Simulation summary

- Eu3CoSi2Ge (C2/m): PBE+U (remark: another spin order may be lower) magnetic moment 21.43 μB/formula unit
- Ba7Ta8O24 (P-3m1): DFT-r2SCAN magnetic moment 0.00 μB/formula unit
- As2SeS (P1): r2SCAN+rVV10 magnetic moment 0.00 μB/formula unit
- Li3Tm (Fm-3m): DFT-PBE (remark: 4f moments left out) magnetic moment 0.00 μB/formula unit
- Cs2AgMnCl6 (I4/mmm): DFT-HSE06 magnetic moment 4.0 μB/formula unit
- LuPt2Si (Pnma): DFT-PBEsol magnetic moment 0.00 μB/formula unit
- Cu2MnSiS4 (I-42m): DD-r2SCANH (remark: other calculations of this phase find no net moment) magnetic moment 5.00 μB/formula unit
- HoOH (F-43m): DFT-PBEsol (remark: other calculations of this phase find no net moment) magnetic moment 4.00 μB/formula unit
- LiAg17In9Al9O36 (P3m1): r2SCANh magnetic moment 0.00 μB/formula unit
- LiAsTe2 (P3m1): DFT-r2SCAN magnetic moment 0.00 μB/formula unit
- K5PS (P6_3/mmc): r2SCAN+rVV10 magnetic moment 0.00 μB/formula unit
- K7Ni2Cl4F7 (I4/mmm): DFT-r2SCAN magnetic moment 0.00 μB/formula unit
- CuC2S2O6F6 (P-1): r2SCAN+U+rVV10 magnetic moment 0.00 μB/formula unit
- TaRhGe (F-43m): r2SCAN+rVV10 magnetic moment 0.00 μB/formula unit
- NiPd (Pm-3m): PW91 (remark: another spin order may be lower) magnetic moment 1.03 μB/formula unit
- WCo3PtFe3 (P-4m2): DFT-PBEsol (remark: another spin order may be lower) magnetic moment 9.12 μB/formula unit